Computed values

## Al₃Pt₂Lu [P6/mmm]
DFT (r2SCAN) results
DOS within ~0.2 eV of EF: 0.368 states/eV per atom
ħω_p (directional average): 5.279 eV
free-carrier plasma energy in the ab plane: 4.979 eV
intraband plasma frequency ωp (E ∥ c): 5.834 eV
orientation-averaged ρλ product: 13.68 10⁻¹⁶ Ω m²
in-plane ρλ product: 13.49 10⁻¹⁶ Ω m²

## Al₄La₃Ge₂ (010) [C2/m], thickness t = 4.3 Å
DFT-PBEsol results
DOS within ~0.2 eV of EF: 0.614 states/eV per atom

## ZrSn [P4/mmm]
hybrid DFT (HSE06) results
DOS within ~0.2 eV of EF: 0.392 states/eV per atom

## TaHfSi, (001) film, film thickness ~7 Å, plane indexed on the ordered lattice
TM results
DOS within ~0.2 eV of EF: 0.600 states/eV per atom